Pm-3m MgAu(100) on P42/mnm ZnSb2O6(100)
functional: r2SCAN+rVV10
shortest distance across: 1.94 Å
interface dipole: -3.04 eV

P4132 Nb3Al2C(110) on Pm-3m Ca3SnO(110)
functional: r2SCAN+rVV10
shortest distance across: 2.66 Å
interface dipole: 2.11 eV

V (111)/hexagonal MoS2 (0001) junction
functional: r2SCAN+rVV10
shortest distance across: 2.15 Å
interface dipole: -1.31 eV

BiAlO3 (11-20)/SrTiO3 (110) junction
functional: r2SCAN+rVV10
shortest distance across: 1.85 Å

BaZrO3 (100)/ZnCr2O4 (100) junction
functional: r2SCAN+rVV10
shortest distance across: 1.88 Å
interface dipole: -0.186 eV

Fm-3m ScB12(110) on F-43m LuNiSb(110)
functional: r2SCAN+rVV10
shortest distance across: 2.02 Å
interface dipole: 1.34 eV

PdCoO2 (0001)/Ag2ZnSnS4 (103) junction
functional: r2SCAN+rVV10
shortest distance across: 2.27 Å
interface dipole: -0.76 eV

PtCoO2 (0001)/WSe2 (0001) junction
functional: r2SCAN+rVV10
shortest distance across: 2.41 Å
interface dipole: 0.962 eV